Computed values

Compound, Symmetry, Method, Remark, ΔH_mix relative to LiBr (Fm-3m) and KBr (Fm-3m) [meV/atom]
cubic K3LiBr4, #221, r²SCAN, doubtful: the cell and its end members may not have kept one structure, 82.72